Calculated properties

Q: What does DFT (r2SCAN) give for Y3Ir2Cu2Si4 (Immm, no. 71)?
A: The interband ε2 (0.5 eV) is 48, the interband ε2 (0.75 eV) is 27, the interband ε2 (1 eV) is 23, the interband ε2 (1.25 eV) is 13, the interband ε2 (1.5 eV) is 11 and the interband ε2 (2 eV) is 14.

Q: What does r²SCAN+rVV10 give for Fe2S3 (R-3c, no. 167)?
A: The density is 4.13 g/cm³ and the cohesive energy is 4.30 eV/atom.
Experiment gives Fe2S3 (phase not stated) a density of 4.3 g/cm³ (293 K).

Q: What does DFT (r2SCAN) give for Ti2Ni2Ir2GaAl (P-4m2, no. 115)?
A: The unscreened plasma energy of free electrons is 2.02 eV, the least unscreened plasma energy over polarisations is 1.86 eV, the lowest plasmon is 19.69 eV, the sunlight absorbed by an opaque piece is 45 %, the daylight through a 10 nm film is 16 % and the width of hyperbolic range is 0.00 eV.

Task: estimate the DFT (r2SCAN) result for ordered Ti3In0.5Ga0.5 (P-6m2, no. 187).
Answer: states at the Fermi level 0.45 per eV per atom

Q: What does DFT (r2SCAN) give for NbRhPt2 (P4/mmm, no. 123)?
A: The unscreened plasma energy of free electrons is 3.13 eV, the least unscreened plasma energy over polarisations is 2.97 eV, the lowest plasmon is 12.91 eV, the sunlight absorbed by an opaque piece is 39 %, the daylight through a 10 nm film is 10 % and the width of hyperbolic range is 0.00 eV.

Q: What does DFT (r2SCAN) give for an Au2Pb/c-BN(001) Schottky contact?
A: The interface energy is 4.60 J/m².

Q: What does N12 give for LuAuO2 (R-3m, no. 166)?
A: The volume is 15.5 Å³/atom.

Q: What does r²SCAN+rVV10 give for Sc3MgIn4 (I4/mmm) (remark: the magnetic order is undecided)?
A: The largest atomic moment is 0.37 μB, the magnetisation is 0.06 T, the size of the spin polarisation at Fermi level is 10 % and the lead of parallel spins over the best other order is 1 meV per magnetic atom.

Task: estimate the DFT (r2SCAN) result for Y2Pt4AuSi3 (P-4m2, no. 115).
Answer: absorption of a small sphere in water (400 to 700 nm) 22 μm²/μm³ and absorption of a small sphere in water (700 to 1350 nm) 6.2 μm²/μm³

Q: What does DFT (r2SCAN) give for Sr4PdSn (C2/c, no. 15)?
A: The volume is 38.2 Å³/atom.

Q: What does hybrid DFT (HSE06) give for CaOF (C2/m, no. 12) (+1.2% isotropic strain within the (001) plane)?
A: The calculated band gap is 5.79 eV.

Q: What does r²SCAN+rVV10 give for CoC6O2N6H8 (C2/m, no. 12)?
A: The electrons per atom (filled shells, N 2p) is 3.5, the band centre from the valence band top (filled shells, N 2p) is -4.56 eV, the electrons per atom (filled shells, H 1s) is 0.5 and the band centre from the valence band top (filled shells, H 1s) is -5.73 eV.

Q: What does DFT (r2SCAN) give for TiTaCu (P4/nmm)?
A: The calculated band gap is 0.00 eV.

Task: estimate the DFT (LDA) result for CrPS3 (C2/m).
Answer: magnetic moment 0.55 μB/atom

Q: What does DFT (LDA) give for YLaAgCu (F-43m)?
A: The density of states within about 0.2 eV of the Fermi level is 0.859 states/eV per atom.

Q: What does r²SCAN+rVV10 give for Li5CeTe4 (Immm, no. 71)?
A: The electron mass (along a) is 6.1 m_e.